Crystal & Space group & Method & Best power factor with electrons, as a mean over directions, by a model fitted to full matrix elements [μW/(cm K²)] \\
\hline
MgZn$_{3}$Te$_{4}$ & I$\bar{4}$2m & a model fitted to full electron-phonon transport (PBEsol, on bands fitted to HSE06's, with spin-orbit coupling) & 6.9 \\